First-principles data

PbPt2O4 [P-1] (wavelength: 633, thickness: 10) was studied in r2SCAN+rVV10, from the optical spectrum, where its free-carrier plasma frequency ωp equals 2.76 eV.
rhombohedral Cu9S5 was studied in r2SCAN+rVV10, from the optical spectrum, where its free-carrier plasma frequency ωp equals 2.25 eV.